First-principles data

* ordered Sc₀.₂₅In₀.₅Al₀.₂₅N (Cmmm), under uniaxial strain of -2% in the [001] direction: r2SCAN strain energy 5.076 meV/atom, uniaxial stress (+ tensile, − compressive) -7.087 GPa
* Li₁₀SiP₂Se₁₂ (P4₂mc), under uniaxial strain of +0.5% in the [100] direction: r2SCAN strain energy 0.045 meV/atom, uniaxial stress (+ tensile, − compressive) 0.131 GPa
* PbTi₃O₇ (P2₁/m), under uniaxial strain of +3% in the [010] direction: GFN1-xTB (tight binding) strain energy 4.966 meV/atom, uniaxial stress (+ tensile, − compressive) 4.790 GPa
* GaAlN2 (P4/mmm), +2% biaxial strain in the (100) plane: r2SCAN strain energy 13.64 meV/atom, half-trace of the in-plane stress tensor (compression negative) 12.04 GPa
* La₂Rh₄NiPdB₂ (I4/mmm), under uniaxial strain of -1.5% in the [001] direction: MACE-MPA-0 (machine-learned potential) strain energy 1.917 meV/atom, uniaxial stress (+ tensile, − compressive) -2.651 GPa
* Ag₂AlBS₄ (I4̄), +1.5% (001) biaxial strain, out-of-plane dimension fixed: PBEsol strain energy 4.688 meV/atom, half-trace of the in-plane stress tensor (compression negative) 2.667 GPa
* Pd₂Si₃ (P6₃/mmc), [0001] axis strained by +2.4%, remaining dimensions unchanged: PET-OMat-S (machine-learned potential) strain energy 6.257 meV/atom, uniaxial stress (+ tensile, − compressive) 5.014 GPa
* Ni5In2 (Cccm), -1.5% biaxial strain in the (001) plane: PET-OMat-S (machine-learned potential) strain energy 4.226 meV/atom, half-trace of the in-plane stress tensor (compression negative) -3.309 GPa